Computed values

r²SCAN run on intermetallic Hf₆CuBi₂ (#189) finished: enthalpy of formation = -0.22 eV atom⁻¹
r²SCAN+SOC run on lead indium molybdenum fluoride (PbInMoF₆) (#163) finished: spin magnetisation = 0.21 T
PBEsol run on ordered Mg₀.₂₅Zn₀.₇₅S₀.₅Te₀.₅ (#6) finished: unit-cell parameter a = 6.614 Å, length of lattice vector b = 4.057 Å, length of lattice vector c = 7.223 Å, ρ = 4.625 g/cm³, mean distance to the closest neighbouring atom = 2.426 Å, β (conventional cell) = 90.47 °
PBEsol+DMFT at 600 K with a fixed double counting, paramagnetic run on niobium iron boride (NbFeB₂) (#62), double counting: fixed, bands: pbesol, kelvin: 600 finished: DMFT bandgap Eg in the PM phase = 0.0 eV, ratio of the DMFT effective mass to the band mass = 1.87, DMFT Sommerfeld coefficient per mole of formula units = 15.7 mJ/(mol K²), largest long-lived local moment along one axis in paramagnetic DMFT = 0.66 μB, largest single-axis instantaneous local moment from dynamical mean-field theory = 1.82 μB
r²SCAN with HSE06 band edges run on dicalcium germanide (#225), As dopant on a Ge site, at the chemical potential limit most favorable to the defect finished: formation energy E_f of the defect with charge +1 for a Fermi level at the top of the valence band = -1.02 eV, formation energy E_f of the defect with charge 0 for a Fermi level at the top of the valence band = -0.02 eV
HSE06 run on yttrium sulfide (Y₃S₂) (#166) finished: theoretical E_gap = 0.00 eV
r²SCAN+SOC run on Y2CH2 (P-3m1), electrons (remark: The undoped crystal's own electrons and holes change the coefficient by 10 μV/K or more up to 10²¹ per cm³ at 300 K, up to 10²¹ at 600 K and up to 10²¹ at 900 K, and the second set's often at heavier doping and lower temperature too. Those values hang on the overlap, and on giving electrons and holes the same relaxation time. r2SCAN can close a real gap. HSE06 gives these bands no gap) finished: thermopower at 300 K for a doping level of 1e+18 cm⁻³ = -28 μV K⁻¹, thermopower at 300 K for a doping level of 1e+19 cm⁻³ = -28 μV K⁻¹, thermopower at 300 K for a doping level of 1e+20 cm⁻³ = -30 μV K⁻¹, thermopower at 300 K for a doping level of 1e+21 cm⁻³ = -31 μV K⁻¹
PBEsol run on ordered Zn₀.₂Hg₀.₈Te (#160) finished: lowest q = 0 optical phonon frequency ν_opt (minus sign if imaginary) = 17.33 cm-1, Tr(κL)/3 at 300 K = 1.527 W m-1 K-1, κL perpendicular to c at 300 K = 1.663 W m-1 K-1, average lattice thermal conductivity of the isotopically pure crystal at 300 K = 1.534 W m-1 K-1
r²SCAN run on intermetallic CuAuSn (#216) finished: enthalpy of formation = 0.01 eV atom⁻¹
r²SCAN+DMFT at 600 K with a fixed double counting run on Ni₃SiH (#221), double counting: fixed, bands: r2scan, kelvin: 600 finished: minimum of the magnetic-ion character at the VBM and at the CBM (DMFT, 0 if gapless or if the gap is set by a wide band) = 0.00 %
r²SCAN+SOC run on Ba₅Cd₂Sb₄O₂ (#12), p-type conduction (remark: The undoped crystal's own electrons and holes change the coefficient by 10 μV/K or more up to 10¹⁸ per cm³ at 300 K, up to 10²⁰ at 600 K and up to 10²⁰ at 900 K, and the second set's often at heavier doping and lower temperature too. Those values, of which some even have their sign reversed, hang on the gap, and on giving electrons and holes the same relaxation time. r2SCAN usually makes a gap too narrow. HSE06 gives these bands a gap of 0.37 eV) finished: thermopower at 600 K for a doping level of 1e+18 cm⁻³ = -65 μV K⁻¹, thermopower at 600 K for a doping level of 1e+19 cm⁻³ = 31 μV K⁻¹, thermopower at 600 K for a doping level of 1e+20 cm⁻³ = 143 μV K⁻¹, thermopower at 600 K for a doping level of 1e+21 cm⁻³ = 53 μV K⁻¹
r²SCAN run on lanthanum iron germanide (La₂FeGe₂) (#12) finished: first-neighbor distance r(Fe–Ge) = 2.46 Å, first-neighbor distance r(La–Ge) = 3.06 Å